{"compound": "TaWSi", "space_group": "P3m1", "method": "vdW-DF-cx", "volume of the conventional unit cell [Å³]": 49.43, "number of atoms in the cell": 3}
{"compound": "GaAl₂P₃", "space_group": "P3m1", "method": "DFT-PBE", "volume of the conventional unit cell (Z = 1) [Å³]": 125.2}
{"compound": "Zr₆Mn₂FeRh₃", "space_group": "Cmmm", "method": "AM05", "volume of the conventional unit cell [Å³]": 390.5, "number of atoms in the cell": 24}
{"compound": "Sc₃TiCu₄", "space_group": "P4/mmm", "method": "DFT (r2SCAN)", "volume of the conventional unit cell [Å³]": 130.2, "number of formula units Z": 1}
{"compound": "LaYAu2Bi4", "space_group": "P4mm", "method": "MACE-MPA-0 (machine-learned potential)", "volume of the conventional unit cell (8 atoms) [Å³]": 222.0, "volume per atom [Å³]": 27.75}
{"compound": "Mo₂Si", "space_group": "I4/mcm", "method": "DFT-PBEsol", "volume of the conventional unit cell [Å³]": 170.8, "number of atoms in the cell": 12}
{"compound": "Li₂CdI₄", "space_group": "Cmmm", "method": "OFR2", "volume of the conventional unit cell (Z = 2) [Å³]": 419.8, "volume per atom [Å³]": 29.98}
{"compound": "nickel chromite", "space_group": "P4₃2₁2", "method": "r2SCAN+U", "volume of the conventional unit cell [Å³]": 576.2, "number of atoms in the cell": 56}
{"compound": "ZrCrN2", "space_group": "P4/mmm", "method": "MACE-MPA-0 (machine-learned potential)", "volume of the conventional unit cell [Å³]": 42.94, "number of atoms in the cell": 4}
{"compound": "Ni9HfTi8", "space_group": "P31m", "method": "MACE-MPA-0 (machine-learned potential)", "volume of the conventional unit cell (18 atoms) [Å³]": 250.1}
{"compound": "Na₅Ag₃Se₄", "space_group": "P-43m", "method": "PET-MAD-S 1.6 (machine-learned potential)", "volume of the conventional unit cell [Å³]": 284.4, "number of atoms in the cell": 12}
{"compound": "B₇AsP₆", "space_group": "R3m", "method": "DFT (r2SCAN)", "volume of the conventional unit cell (hexagonal axes) [Å³]": 1004, "number of atoms in the cell": 84}
{"compound": "LaBiO₂Se", "space_group": "P2₁/m", "method": "DFT (r2SCAN)", "volume of the conventional unit cell (Z = 2) [Å³]": 212.1}
{"compound": "CsW2O6", "space_group": "Fd-3m", "method": "DFT-PBE", "volume of the conventional unit cell [Å³]": 1139, "number of atoms in the cell": 72, "volume per atom [Å³]": 15.83}
{"compound": "CsLiTaNbO6", "space_group": "R3m", "method": "DFT (r2SCAN)", "volume of the conventional unit cell (hexagonal axes, 30 atoms) [Å³]": 407.9}
{"compound": "Cs₂CaCd₂Se₄", "space_group": "C2/m", "method": "WC", "volume of the conventional unit cell [Å³]": 561.6, "number of formula units Z": 2}